Simulation summary

ZnIrRuHf [F-43m] by r2SCAN => ħω_p (intraband, unscreened) 4.98 eV, ħω of the lowest plasmon 15.23 eV, LSPR quality factor −ε′/ε″ (λ = 633 nm) 0.01, solar absorptance α_s (opaque) 45 %, visible light transmittance of a 10 nm film 29 %, mean interband ε″ (800–2500 nm) 28
Zr5Sn3 [P63/mcm] by r2SCAN => ħω_p (intraband, unscreened) 2.48 eV, minimum Drude plasma frequency over polarization directions 2.10 eV, ħω of the lowest plasmon 16.23 eV, solar absorptance α_s (opaque) 48 %, visible light transmittance of a 10 nm film 24 %, hyperbolic spectral bandwidth Δ(ħω) 0.00 eV
Zr5Sn3S [P63/mcm] by r2SCAN => ħω_p (intraband, unscreened) 2.52 eV, minimum Drude plasma frequency over polarization directions 2.06 eV, ħω of the lowest plasmon 16.95 eV, solar absorptance α_s (opaque) 49 %, visible light transmittance of a 10 nm film 27 %, hyperbolic spectral bandwidth Δ(ħω) 0.00 eV
EuOsIrSi2 [I-4m2] by r2SCAN => ħω_p (intraband, unscreened) 3.74 eV, minimum Drude plasma frequency over polarization directions 3.33 eV, ħω of the lowest plasmon 17.08 eV, solar absorptance α_s (opaque) 51 %, visible light transmittance of a 10 nm film 34 %, hyperbolic spectral bandwidth Δ(ħω) 0.00 eV
Zn9Pd3Sr [C2/m] by r2SCAN => ħω_p (intraband, unscreened) 5.03 eV, minimum Drude plasma frequency over polarization directions 4.46 eV, ħω of the lowest plasmon 10.94 eV, LSPR quality factor −ε′/ε″ (λ = 633 nm) 1.2, solar absorptance α_s (opaque) 24 %, visible light transmittance of a 10 nm film 33 %
SrAg2Si2 [I4/mmm] by r2SCAN => ħω_p (intraband, unscreened) 5.35 eV, minimum Drude plasma frequency over polarization directions 5.00 eV, ħω of the lowest plasmon 14.23 eV, solar absorptance α_s (opaque) 48 %, visible light transmittance of a 10 nm film 43 %, hyperbolic spectral bandwidth Δ(ħω) 0.00 eV
PtPd2CaB [P4mm] by r2SCAN => ħω_p (intraband, unscreened) 4.89 eV, minimum Drude plasma frequency over polarization directions 4.08 eV, ħω of the lowest plasmon 9.02 eV, solar absorptance α_s (opaque) 42 %, visible light transmittance of a 10 nm film 21 %, hyperbolic spectral bandwidth Δ(ħω) 0.00 eV
Pt4LaSi [Cmcm] by r2SCAN => ħω_p (intraband, unscreened) 3.49 eV, minimum Drude plasma frequency over polarization directions 2.66 eV, ħω of the lowest plasmon 20.40 eV, solar absorptance α_s (opaque) 42 %, visible light transmittance of a 10 nm film 21 %, hyperbolic spectral bandwidth Δ(ħω) 0.00 eV
AgLaSrSi3 [Fmmm] by r2SCAN => ħω_p (intraband, unscreened) 2.54 eV, minimum Drude plasma frequency over polarization directions 1.96 eV, ħω of the lowest plasmon 13.09 eV, solar absorptance α_s (opaque) 56 %, visible light transmittance of a 10 nm film 27 %, hyperbolic spectral bandwidth Δ(ħω) 0.00 eV
Rh2GdSi2 [I4/mmm] by r2SCAN => ħω_p (intraband, unscreened) 3.26 eV, ħω of the lowest plasmon 17.82 eV, LSPR quality factor −ε′/ε″ (λ = 633 nm) 0.10, solar absorptance α_s (opaque) 43 %, visible light transmittance of a 10 nm film 30 %, hyperbolic spectral bandwidth Δ(ħω) 0.00 eV
Ca4LaGa5 [P4/mmm] by r2SCAN => ħω_p (intraband, unscreened) 5.13 eV, minimum Drude plasma frequency over polarization directions 4.49 eV, ħω of the lowest plasmon 11.32 eV, LSPR quality factor −ε′/ε″ (λ = 633 nm) 0.65, solar absorptance α_s (opaque) 34 %, visible light transmittance of a 10 nm film 29 %
Rh3S4 [Fd-3m] by r2SCAN => ħω_p (intraband, unscreened) 1.33 eV, ħω of the lowest plasmon 5.75 eV, solar absorptance α_s (opaque) 49 %, visible light transmittance of a 10 nm film 26 %, mean interband ε″ (800–2500 nm) 16
CsTlPbBi2 [I-4m2] by r2SCAN+rVV10 => ħω_p (intraband, unscreened) 2.02 eV, minimum Drude plasma frequency over polarization directions 1.89 eV, ħω of the lowest plasmon 9.39 eV, solar absorptance α_s (opaque) 54 %, visible light transmittance of a 10 nm film 24 %, hyperbolic spectral bandwidth Δ(ħω) 0.00 eV
HfPSe [P4/nmm] by r2SCAN+rVV10 => ħω_p (intraband, unscreened) 4.80 eV, minimum Drude plasma frequency over polarization directions 1.45 eV, ħω of the lowest plasmon 20.12 eV, solar absorptance α_s (opaque) 55 %, visible light transmittance of a 10 nm film 52 %, hyperbolic spectral bandwidth Δ(ħω) 0.70 eV
PtCa2Ba [Cmcm] by r2SCAN => ħω_p (intraband, unscreened) 2.40 eV, minimum Drude plasma frequency over polarization directions 2.20 eV, ħω of the lowest plasmon 8.80 eV, LSPR quality factor −ε′/ε″ (λ = 633 nm) 0.63, solar absorptance α_s (opaque) 44 %, visible light transmittance of a 10 nm film 48 %
BiCdSb [C2/m] by r2SCAN+rVV10 => ħω_p (intraband, unscreened) 6.80 eV, minimum Drude plasma frequency over polarization directions 6.40 eV, ħω of the lowest plasmon 12.65 eV, LSPR quality factor −ε′/ε″ (λ = 633 nm) 1.5, solar absorptance α_s (opaque) 17 %, visible light transmittance of a 10 nm film 20 %
ZnNi3La2 [Fmmm] by r2SCAN => ħω_p (intraband, unscreened) 3.30 eV, minimum Drude plasma frequency over polarization directions 3.25 eV, ħω of the lowest plasmon 12.01 eV, LSPR quality factor −ε′/ε″ (λ = 633 nm) 0.11, solar absorptance α_s (opaque) 39 %, visible light transmittance of a 10 nm film 20 %
Sc4GeTeSe2 [P2/m] by r2SCAN => ħω_p (intraband, unscreened) 3.60 eV, minimum Drude plasma frequency over polarization directions 2.83 eV, ħω of the lowest plasmon 17.52 eV, solar absorptance α_s (opaque) 59 %, visible light transmittance of a 10 nm film 42 %, hyperbolic spectral bandwidth Δ(ħω) 0.17 eV
Ta5GeB2 [I4/mcm] by r2SCAN => ħω_p (intraband, unscreened) 3.56 eV, minimum Drude plasma frequency over polarization directions 3.50 eV, ħω of the lowest plasmon 22.44 eV, solar absorptance α_s (opaque) 46 %, visible light transmittance of a 10 nm film 24 %, hyperbolic spectral bandwidth Δ(ħω) 0.00 eV
ZnIrSc2 [P4/mmm] by r2SCAN => ħω_p (intraband, unscreened) 4.06 eV, minimum Drude plasma frequency over polarization directions 3.77 eV, ħω of the lowest plasmon 13.08 eV, LSPR quality factor −ε′/ε″ (λ = 633 nm) 0.22, solar absorptance α_s (opaque) 45 %, visible light transmittance of a 10 nm film 34 %
In3Rh4Mn [P4/mmm] by r2SCAN => ħω_p (intraband, unscreened) 4.08 eV, minimum Drude plasma frequency over polarization directions 3.97 eV, ħω of the lowest plasmon 12.76 eV, solar absorptance α_s (opaque) 46 %, visible light transmittance of a 10 nm film 26 %, hyperbolic spectral bandwidth Δ(ħω) 0.00 eV
Al2AuRh [Amm2] by r2SCAN => ħω_p (intraband, unscreened) 5.52 eV, minimum Drude plasma frequency over polarization directions 5.28 eV, ħω of the lowest plasmon 18.33 eV, LSPR quality factor −ε′/ε″ (λ = 633 nm) 0.48, solar absorptance α_s (opaque) 35 %, visible light transmittance of a 10 nm film 31 %
PtTm2 [Pnma] by r2SCAN => ħω_p (intraband, unscreened) 2.59 eV, minimum Drude plasma frequency over polarization directions 1.80 eV, ħω of the lowest plasmon 13.74 eV, solar absorptance α_s (opaque) 48 %, visible light transmittance of a 10 nm film 27 %, hyperbolic spectral bandwidth Δ(ħω) 0.00 eV
Rh4NbTi3 [Pmma] by r2SCAN => ħω_p (intraband, unscreened) 3.82 eV, minimum Drude plasma frequency over polarization directions 3.58 eV, ħω of the lowest plasmon 10.02 eV, LSPR quality factor −ε′/ε″ (λ = 633 nm) 0.09, solar absorptance α_s (opaque) 39 %, visible light transmittance of a 10 nm film 22 %